Calculations on Co2As2O7 (Cc) with r2SCAN+U yield a crystal density of 4.73 g/cm^3 and a signed distance to the hull of all other phases (positive above) of 17 meV/atom. With r2SCAN+rVV10, we obtain for tetragonal Ba₅PtSe₄ (No. 87) a crystal density of 5.63 g/cm^3, a signed distance to the hull of all other phases (positive above) of 41 meV/atom and an E_coh of 4.84 eV/atom. Calculations on orthorhombic YNbO₃ (No. 28) with r2SCAN meta-GGA yield a crystal density of 6.00 g/cm^3, a signed distance to the hull of all other phases (positive above) of -27 meV/atom and an E_coh of 7.13 eV/atom. With r2SCAN meta-GGA, we obtain for rhombohedral Ti₃Mn₂C (No. 155) a crystal density of 5.31 g/cm^3, an E_coh of 4.98 eV/atom and a DOS(E_F) of 0.74 per eV per atom. With r2SCAN meta-GGA, we obtain for tetragonal Ti₄NiBi₂ (No. 140) a crystal density of 8.16 g/cm^3, a signed distance to the hull of all other phases (positive above) of -45 meV/atom, an E_coh of 4.33 eV/atom and a DOS(E_F) of 0.41 per eV per atom. Calculations on rhombohedral NaTiAlTaO₆ (No. 146) with DFT (PBEsol) yield a crystal density of 5.408 g/cm^3, an average nearest-neighbor distance of 1.946 Å, a unit-cell parameter a of 5.269 Å, a c lattice constant of 14.36 Å, an average distance from Al to its 3 nearest neighbors of 1.839 Å and an average distance from Ti to its 3 nearest neighbors of 1.943 Å. Calculations on hexagonal BaYO(BO₃) (No. 187) with r2SCAN meta-GGA yield a crystal density of 4.98 g/cm^3, a signed distance to the hull of all other phases (positive above) of 53 meV/atom and an E_coh of 6.67 eV/atom. Calculations on monoclinic BaSrY₂Al₂Ti₂O₁₂ (No. 8) with r2SCAN meta-GGA yield a crystal density of 5.51 g/cm^3, a signed distance to the hull of all other phases (positive above) of 66 meV/atom and an E_coh of 6.60 eV/atom.